SrCaSc<sub>2</sub>P<sub>2</sub>O<sub>2</sub> [Pm, #6] | DFT (r2SCAN) | unit cell volume 181.1 Å³ | number of formula units Z 1
tetragonal LaOCl [P4/nmm] | DFT (PBEsol) | unit cell volume 113.7 Å³ | number of atoms in the cell 6
Ga<sub>4</sub>SbAs<sub>3</sub> [P-43m, #215] | r²SCAN+rVV10 | unit cell volume 191.5 Å³ | number of formula units Z 1
SrAu<sub>5</sub>Zn [Imm2, #44] | DFT (r2SCAN) | unit cell volume (Z = 2) 275.9 Å³ | volume per atom 19.71 Å³